Calculated properties

[r2SCAN+rVV10] CdZrB2O6 in R32: volume of the conventional unit cell (hexagonal axes, 30 atoms) = 330.0 Å³
[DFT (r2SCAN)] LuSeF in Cmcm: cell volume V (12 atoms) = 246.3 Å³
[PET-OMat-S+D3(BJ) (machine-learned potential)] SnSSe in C2/m: volume of the conventional unit cell (12 atoms) = 291.1 Å³
[DFT (r2SCAN)] ZrOSe in P213: cell volume V (12 atoms) = 199.7 Å³
[DFT (r2SCAN)] calcium palladium boride (CaPd3B) in P21/m: unit cell volume = 155.9 Å³, number of atoms in the cell = 10, volume per atom = 15.59 Å³
[hybrid DFT (HSE06)] MgZr3O in Cmcm: unit cell volume (20 atoms) = 366.8 Å³
[DFT (PBEsol)] CrMoN2 in P3m1: cell volume V (4 atoms) = 43.37 Å³, volume per atom = 10.84 Å³
[optB86b-vdW] bismuthyl nitrate in P21/m: conventional cell volume = 190.2 Å³, number of atoms in the cell = 12
[r2SCAN+rVV10] potassium hexahydroxyplumbate in R-3: volume of the conventional unit cell (hexagonal axes) = 477.9 Å³, number of atoms in the cell = 45
[DFT (r2SCAN)] Sc6Te2Se in C2/m: cell volume V = 410.2 Å³, number of formula units Z = 2
[r2SCAN+D3(BJ)] barium strontium telluride (Ba4SrTe5) in R-3m: unit cell volume (hexagonal axes, 30 atoms) = 1258 Å³
[DFT (r2SCAN)] V-Au compound VAu in R-3m: conventional cell volume (hexagonal axes, 6 atoms) = 92.55 Å³, volume per atom = 15.42 Å³
[PBEsol+D3(BJ)] AlBP2 in P-6m2 (remark: doubtful: it relaxed to a cell whose proportions differ from the given one's by over 8%): conventional cell volume (4 atoms) = 68.51 Å³
[DFT (r2SCAN)] cesium lead zinc telluride (Cs2PbZn2Te4) in C2/m: conventional cell volume (18 atoms) = 668.3 Å³
[DFT (r2SCAN)] Mo-Al compound Mo2Al in Fmmm: unit-cell volume (12 atoms) = 184.4 Å³
[TM] MoB2 in Pmmn: unit-cell volume (6 atoms) = 56.51 Å³, volume per atom = 9.418 Å³
[DFT (r2SCAN)] hafnium titanium oxide (HfTi3O8) in P-1: volume of the unit cell = 245.3 Å³, number of formula units Z = 2
[BEEF-vdW] Mg4Rh3Ir in R-3m: unit cell volume (hexagonal axes) = 371.1 Å³, number of formula units Z = 3
[revTPSS] BiRbGeS4 in P21/c: conventional cell volume = 780.9 Å³, number of formula units Z = 4, volume per atom = 27.89 Å³
[r2SCAN+D3] ilmenite sodium metabismuthate in R-3: volume of the unit cell (hexagonal axes, Z = 6) = 421.8 Å³
[hybrid DFT (HSE06)] scandium indium chromium oxide (ScIn2CrO6) in R3: volume of the unit cell (hexagonal axes) = 346.7 Å³, number of atoms in the cell = 30
[DFT (r2SCAN)] Sc-Ni-Rh-In compound ScNiRhIn in F-43m: unit cell volume (Z = 4) = 254.1 Å³, volume per atom = 15.88 Å³
[DFT (r2SCAN)] Rh-Ti-Sn compound Rh2TiSn in P4/mmm: volume of the unit cell (Z = 1) = 62.92 Å³
[DFT (PBEsol)] Mo-Rh-Cu compound MoRh2Cu in Pmmm: unit cell volume (Z = 1) = 53.74 Å³, volume per atom = 13.44 Å³
[HISS] Bi2CuAgS2Te2 in C2: conventional cell volume (16 atoms) = 472.9 Å³
[DFT (r2SCAN)] calcium lutetium tantalum nitride (Ca2Lu2TaN5) in C2: unit cell volume = 266.4 Å³, number of atoms in the cell = 20
[r2SCAN+rVV10] magnesium aluminum selenide (MgAl2Se4) in R-3m: unit cell volume (hexagonal axes) = 503.2 Å³, number of atoms in the cell = 21, volume per atom = 23.96 Å³
[r2SCAN+U] tantalum tungsten oxide (TaWO5) in C2/c: cell volume = 340.5 Å³, number of formula units Z = 4
[DFT (PBEsol)] Fe3Co4Ni5 in P4/mmm: cell volume V = 128.0 Å³, number of atoms in the cell = 12
[DFT (r2SCAN)] Heusler MnCo2Si in Fm-3m: volume of the unit cell = 173.9 Å³, number of atoms in the cell = 16
[r2SCAN+D3(BJ)] C18H4Cl4N4S4 in P-1: unit cell volume = 459.3 Å³, number of formula units Z = 1
[DFT (r2SCAN)] Na2LiPd2 in I4/mmm: unit cell volume (Z = 2) = 188.4 Å³